## Y3InC3 (space group Pmma)
r²SCAN results
ħω_p (intraband, unscreened): 3.43 eV
lowest bare plasma energy over all polarisations: 2.25 eV
lowest bulk plasmon energy: 14.28 eV
solar energy absorption of an opaque layer: 55 %
visible light transmittance of a 10 nm film: 42 %
hyperbolic window width: 0.00 eV